DFT-r2SCAN gives ScNbP (Pnma) a calculated band-gap energy of 0.00 eV.